Simulation summary

tetragonal Sc3TiPd4 in P4/mmm, No. 123 by r²SCAN -> red-green coordinate a* minus yellow-blue coordinate b* -1.4